Q: What does r2SCAN meta-GGA give for La4NiGa [P21/m]?
A: The states at the Fermi level is 0.73 per eV per atom.